DFT results

r2SCAN meta-GGA predicts that Sn3SSe2 (C2/c) has a unit cell volume (Z = 4) of 631.1 Å³.

r2SCAN meta-GGA predicts that tantalum hemicarbide (I4/mcm) has a cell volume (Z = 4) of 155.2 Å³ and a volume per atom of 12.93 Å³.

r2SCAN meta-GGA gives BeZnSe2 (Pmc2_1) a cell volume of 159.0 Å³, a number of formula units Z of 2 and a volume per atom of 19.87 Å³.

r2SCAN meta-GGA predicts that B-vanadium pentoxide (C2/c) has a cell volume (Z = 4) of 285.2 Å³ and a volume per atom of 10.19 Å³.